We ran GAM on PbVO2H in P4/mmm and found that its magnetic moment is 0.00 μB per formula unit. When SrCu2GeS4 in P3_121 is calculated with r²SCAN, the magnetic moment is 0.00 μB per formula unit. We ran r²SCAN+rVV10 on Ag2HgSiTeSe3 in P1 and found that its magnetic moment is 0.00 μB per formula unit. When AgFeRh4AlGa in I-4m2 is calculated with MS1 (remark: another spin order may be lower), the magnetic moment is 4.72 μB per formula unit. When RhCu in P-6m2 is calculated with r²SCAN (remark: another spin order may be lower), the magnetic moment is 0.64 μB per formula unit. When CsCl-type TlI is calculated with PBE, the magnetic moment is 0.00 μB per formula unit. We ran LDA on RhCo in Fd-3m (remark: another spin order may be lower) and found that its magnetic moment is 1.88 μB per formula unit. When MoMn2B4 in Immm is calculated with r²SCAN, the magnetic moment is 4.26 μB per formula unit. When NaGdHgO3 in P2_1/m is calculated with r²SCAN, the magnetic moment is 0.00 μB per formula unit. When RbLiSn2P2 in P-3m1 is calculated with optB88-vdW, the magnetic moment is 0.00 μB per formula unit. When SrCr3(P2O7)2 in P2_1/c is calculated with r²SCAN+U, the magnetic moment is 0.00 μB per formula unit. We ran r²SCAN+U on MgNi2O4 in P4_122 and found that its magnetic moment is 2.00 μB per formula unit. We ran r²SCAN+rVV10 on Rb2NaLuF6 in Fm-3m and found that its magnetic moment is 0.00 μB per formula unit. When GdSbO4 in P2/c is calculated with PBEsol+U (remark: another spin order may be lower), the magnetic moment is 7.00 μB per formula unit. We ran HSE06 on Sr2GaSbO6 in R-3 and found that its magnetic moment is 0.00 μB per formula unit. We ran r²SCAN on MnFeP2O8 in Pmc2_1 and found that its magnetic moment is 0.00 μB per formula unit. When β-FeB in Pnma is calculated with PBE, the magnetic moment is 1.17 μB per formula unit. When CoO2 in C2/m is calculated with r²SCAN+U, the magnetic moment is 0.00 μB per formula unit. When Mn4Co4CN in P4/mmm is calculated with HSE06 (remark: another spin order may be lower), the magnetic moment is 20.78 μB per formula unit. We ran r²SCAN on In3S5 in C2 and found that its magnetic moment is 0.00 μB per formula unit. When LuSF in P4/nmm is calculated with r²SCAN, the magnetic moment is 0.00 μB per formula unit. We ran PBEsol on Sr3Nb4O8Te in C2/m and found that its magnetic moment is 0.00 μB per formula unit. When Sc2VRe3 in R-3m is calculated with r²SCAN (remark: the magnetic order is undecided), the magnetic moment is 0.2 μB per formula unit. When NbCo8 in Immm is calculated with r²SCAN (remark: another spin order may be lower), the magnetic moment is 12.04 μB per formula unit. When FeVO4·H2O in P-1 is calculated with r²SCAN+U, the magnetic moment is 0.00 μB per formula unit. When Cs2KCuF6 in Fm-3m is calculated with rev-vdW-DF2 (remark: other calculations of this phase find no net moment), the magnetic moment is 2.0 μB per formula unit. We ran r²SCAN+rVV10 on Ge19Sb4I4 in P-43n and found that its magnetic moment is 0.00 μB per formula unit. We ran r²SCAN+rVV10 on Be2As2O7 in P-3 and found that its magnetic moment is 0.00 μB per formula unit. When MgZnSi in F-43m is calculated with HSE06, the magnetic moment is 0.00 μB per formula unit. When MoClI3 in P6_3mc is calculated with HSE06+D3 (remark: another spin order may be lower), the magnetic moment is 2.0 μB per formula unit. We ran r²SCAN on Tl2Cu5O8 in Immm and found that its magnetic moment is 0.00 μB per formula unit. We ran r²SCAN+rVV10 on MgTe in Fm-3m and found that its magnetic moment is 0.00 μB per formula unit.